ThRhP (P63/mmc) | r²SCAN | N(E_F) with SOC 0.39 per eV per atom
MnAuSe2 (Ibam) | r2SCAN+rVV10 | N(E_F) with SOC 0.08 per eV per atom